r2SCAN gives a (11-23)-oriented MgSi10C10 surface [No. 160] (remark: may be polar) a surface energy per unit area of 3.0 J m⁻².

r2SCAN+rVV10 gives amorphous Si70La25Zr5 oxide (remark: a learned potential made the glass; this method failed its lab check; its conductivities tend to be low) a κAF(100 K) of 0.369 W/(m·K), a κAF(150 K) of 0.490 W/(m·K), a κAF(200 K) of 0.574 W/(m·K), a κAF(250 K) of 0.635 W/(m·K), a κAF(400 K) of 0.744 W/(m·K) and a κAF(500 K) of 0.784 W/(m·K).

G0W0@HSE06 with spin-orbit coupling gives Bi2GeSe4 [No. 166] an E_inv (G0W0, negative for inverted bands) of 0.49 eV and a G₀W₀ margin of the topological class of 0.49 eV.

r2SCAN+U gives Mn2Fe3Sb(PO4)6 [R3] a principal EFG component Vzz at the Sb site of -0.084 ×10²¹ V/m², an EFG asymmetry (Sb) of 0.00, a magnitude of CQ(Sb) of 1.10 MHz and a highest nuclear quadrupole resonance frequency of antimony of 0.331 MHz.